orthorhombic PbS in Immm
functional: DFT (r2SCAN)
unit cell volume: 1595 Å³
number of atoms in the cell: 56

trigonal Bi5SbS4Te5 in P3m1
functional: r²SCAN+D3(BJ)
unit cell volume (Z = 1): 456.1 Å³

monoclinic InAl2GaN3As in Pm
functional: DFT (PBEsol)
conventional cell volume (8 atoms): 114.1 Å³

monoclinic Ca2TiMoO6 in P21/c
functional: r²SCAN+U
unit cell volume: 231.8 Å³
number of atoms in the cell: 20

Na3Cu2SbO6 in C2/m
functional: DFT (r2SCAN)
unit cell volume (Z = 2): 270.2 Å³

orthorhombic HoAsSe in Pnma
functional: DFT (r2SCAN)
cell volume V: 263.6 Å³
number of atoms in the cell: 12
volume per atom: 21.97 Å³

MgSiB4 in Cmmm
functional: MACE-MPA-0 (machine-learned potential)
cell volume: 429.2 Å³
number of formula units Z: 8

tetragonal NbNi6Ga in P4/mmm
functional: BEEF-vdW
unit cell volume: 96.50 Å³
number of formula units Z: 1